First-principles data

NpAsTe in P2<sub>1</sub>/m, #11 was studied in r²SCAN+rVV10, where its Np-projected spin moment magnitude from a calculation with spin-orbit coupling equals 3.51 Bohr magnetons.
Within r²SCAN+U, AmTiSi<sub>3</sub>O<sub>9</sub> in P-6c2, #188 is found to have an Am-projected spin moment magnitude from a calculation with spin-orbit coupling of 6.01 Bohr magnetons, a Ti-projected spin moment magnitude from a calculation with spin-orbit coupling of 0.29 Bohr magnetons and a net spin magnetic moment including spin–orbit interaction of 6.86 μB per formula unit.
Li<sub>2</sub>NpSn<sub>3</sub>Se<sub>6</sub> in C2/m, #12 was studied in r²SCAN+rVV10, where its Np-projected spin moment magnitude from a calculation with spin-orbit coupling equals 2.97 Bohr magnetons.
Within r²SCAN+rVV10, Rb3Y3NpSe8 in R-3m is found to have a Np-projected spin moment magnitude from a calculation with spin-orbit coupling of 2.90 Bohr magnetons.
Within r²SCAN+U+rVV10, NaMnICl<sub>2</sub> in P2<sub>1</sub>/m, #11 is found to have a Mn-projected spin moment magnitude from a calculation with spin-orbit coupling of 4.38 Bohr magnetons.
NaInWF<sub>6</sub> in P-31c, #163 was studied in r²SCAN+U, where its W-projected spin moment magnitude from a calculation with spin-orbit coupling equals 0.92 Bohr magnetons and its net spin magnetic moment including spin–orbit interaction equals 1.92 μB per formula unit.
Hg<sub>3</sub>VS<sub>2</sub>F<sub>6</sub> in C2/m, #12 was studied in r²SCAN+U+rVV10, where its V-projected spin moment magnitude from a calculation with spin-orbit coupling equals 0.77 Bohr magnetons and its net spin magnetic moment including spin–orbit interaction equals 1.00 μB per formula unit.
Within r2SCAN, MnFeIrGe in Pmn2<sub>1</sub>, #31 is found to have a Mn-projected spin moment magnitude from a calculation with spin-orbit coupling of 3.46 Bohr magnetons, a Fe-projected spin moment magnitude from a calculation with spin-orbit coupling of 2.36 Bohr magnetons and an Ir-projected spin moment magnitude from a calculation with spin-orbit coupling of 0.16 Bohr magnetons.
Within r²SCAN+U, Ba<sub>3</sub>MgPu<sub>2</sub>O<sub>9</sub> in P-3m1, #164 is found to have a Pu-projected spin moment magnitude from a calculation with spin-orbit coupling of 2.54 Bohr magnetons.
Within r²SCAN+U, Yb3Fe5O12 in Ia-3d is found to have an Yb-projected spin moment magnitude from a calculation with spin-orbit coupling of 0.82 Bohr magnetons and a net spin magnetic moment including spin–orbit interaction of 2.23 μB per formula unit.
Within r2SCAN, Ba<sub>2</sub>Ir<sub>2</sub>Zn in Immm, #71 is found to have an Ir-projected spin moment magnitude from a calculation with spin-orbit coupling of 0.31 Bohr magnetons.
Cr<sub>4</sub>SnTe<sub>8</sub> in R-3m, #166 was studied in r²SCAN+rVV10, where its Te-projected spin moment magnitude from a calculation with spin-orbit coupling equals 0.17 Bohr magnetons and its net spin magnetic moment including spin–orbit interaction equals 11.27 μB per formula unit.
Within r²SCAN+U+rVV10, Ni<sub>2</sub>(TeO<sub>3</sub>)Cl<sub>2</sub> in P2<sub>1</sub>/m, #11 is found to have a Ni-projected spin moment magnitude from a calculation with spin-orbit coupling of 1.66 Bohr magnetons.
AgNpCl<sub>6</sub> in R-3, #148 was studied in r²SCAN+rVV10, where its Np-projected spin moment magnitude from a calculation with spin-orbit coupling equals 2.15 Bohr magnetons and its net spin magnetic moment including spin–orbit interaction equals 1.86 μB per formula unit.
Cs<sub>2</sub>Gd<sub>2</sub>Bi<sub>2</sub>S in I4/mmm, #139 was studied in r²SCAN+rVV10, where its Gd-projected spin moment magnitude from a calculation with spin-orbit coupling equals 6.98 Bohr magnetons and its net spin magnetic moment including spin–orbit interaction equals 13.98 μB per formula unit.
Within r²SCAN+rVV10, RbAgBiBr6 in C2 is found to have an Ag-projected spin moment magnitude from a calculation with spin-orbit coupling of 0.31 Bohr magnetons.
PaGeMoO<sub>6</sub> in P-31c, #163 was studied in r²SCAN+U, where its Mo-projected spin moment magnitude from a calculation with spin-orbit coupling equals 1.82 Bohr magnetons.
ScCoSb in P63mc was studied in r2SCAN, where its Co-projected spin moment magnitude from a calculation with spin-orbit coupling equals 1.13 Bohr magnetons.
Within r2SCAN, VNi<sub>4</sub>Pt<sub>4</sub> in I4/mmm, #139 is found to have a V-projected spin moment magnitude from a calculation with spin-orbit coupling of 0.33 Bohr magnetons, a Ni-projected spin moment magnitude from a calculation with spin-orbit coupling of 0.61 Bohr magnetons, a Pt-projected spin moment magnitude from a calculation with spin-orbit coupling of 0.17 Bohr magnetons and a net spin magnetic moment including spin–orbit interaction of 2.55 μB per formula unit.
CrSb(SeO<sub>3</sub>)<sub>4</sub> in P2<sub>1</sub>/c, #14 was studied in r²SCAN+U, where its Cr-projected spin moment magnitude from a calculation with spin-orbit coupling equals 2.42 Bohr magnetons.
Within r2SCAN, CoPt<sub>4</sub>Be in P4/mmm, #123 is found to have a Co-projected spin moment magnitude from a calculation with spin-orbit coupling of 2.22 Bohr magnetons and a net spin magnetic moment including spin–orbit interaction of 2.69 μB per formula unit.
Within r²SCAN+rVV10, Ba<sub>2</sub>MnSnSe<sub>5</sub> in Cmc2<sub>1</sub>, #36 is found to have a Mn-projected spin moment magnitude from a calculation with spin-orbit coupling of 4.40 Bohr magnetons.
Tl3Pu2VS6 in C2/m was studied in r2SCAN, where its Pu-projected spin moment magnitude from a calculation with spin-orbit coupling equals 4.45 Bohr magnetons, its V-projected spin moment magnitude from a calculation with spin-orbit coupling equals 2.08 Bohr magnetons and its net spin magnetic moment including spin–orbit interaction equals 11.69 μB per formula unit.
NpOF<sub>3</sub> in C2/m, #12 was studied in r²SCAN+rVV10, where its Np-projected spin moment magnitude from a calculation with spin-orbit coupling equals 1.48 Bohr magnetons and its net spin magnetic moment including spin–orbit interaction equals 1.85 μB per formula unit.